Simulation summary

compound, symmetry, case, method, remark, result
MgHgSn2P4, "I-4, No. 82", -, r2SCAN and r2SCAN+rVV10, signs depend on the cell's orientation, EO coefficient r63 -3.83 pm/V; EO coefficient r41 -3.66 pm/V; EO coefficient r51 -0.02 pm/V; EO coefficient r13 0.01 pm/V
Ba2GaSbS5, "Pnma, No. 62", T = 600 K, r2SCAN+rVV10, -, phonon frequency below which 50% of the heat is carried 31 cm⁻¹; phonon frequency below which 90% of the heat is carried 66 cm⁻¹
TaSiAs, P4/nmm, -, r2SCAN meta-GGA, -, Fermi velocity (RMS average) 4.45 10⁵ m/s; ωp (E ∥ a) 2.59 eV; intraband plasma frequency for b-axis polarisation 2.59 eV; c-axis plasma energy ħω_p 3.05 eV
CaSn2O5 (010) surface, "P-1, No. 2", "O-terminated, with O and Ca beneath, from the bulk band edges", HSE06 hybrid DFT, -, surface electron affinity 3.99 eV
IrCuB, Fdd2, -, r2SCAN meta-GGA, -, real permittivity ε′ at 633 nm 5.0; imaginary part of the dielectric function at 633 nm 19
CaTi2O5, Pbam, -, r2SCAN meta-GGA, -, static dielectric constant κ 28.4
Ba2TiS4, "P21/m, No. 11", "Cl_S, site multiplicity 2, Wyckoff letter e, coordinates 0.63 0.25 0.95", r2SCAN+rVV10 with HSE06 band edges, further charges may be stable, trap level Et − Ev (1+/0) 2.50 eV; trap depth Ec − Et (1+/0) 0.81 eV
Lu7Y8ScO16(O2)8, Cm, -, r2SCAN meta-GGA, -, elastic shear modulus 69 GPa; E 182 GPa
BaCeCl5, C2/c, -, r2SCAN+U, -, compression modulus 39 GPa
WMoTe4, Cmm2, -, HSE06 hybrid DFT, -, computed bandgap 1.39 eV
SrPdAl2, "Cmcm, No. 63", -, r2SCAN meta-GGA, -, Pd NQCC (absolute value) 136 MHz; highest Pd NQR frequency 40.3 MHz; EFG Vzz (Al) 2.75 ×10²¹ V/m²; EFG asymmetry parameter η at the Al site 0.01; Al NQCC (absolute value) 9.73 MHz; highest Al NQR frequency 2.92 MHz
AcRhH6, "R-3m, No. 166", -, sX-LDA, -, computed bandgap 2.74 eV
Mg3PtIn, Pmmn, -, r2SCAN meta-GGA, -, density of states at the Fermi level with spin-orbit coupling 0.33 per eV per atom
CaMgZn2In, I-4m2, on the lattice of CaMgZn2Al, r2SCAN meta-GGA, -, average nearest-neighbour interatomic distance 2.668 Å; mean In-site bond distance (CN = 4) 2.691 Å
Li2CdSnTe4, "I-4, No. 82", -, r2SCAN+rVV10, -, compression modulus 27 GPa
PtGeS (100) surface, "Pca21, No. 29", 8.8-Å-thick slab, DFT (PBEsol), -, surface energy per unit area 1.26 J m⁻²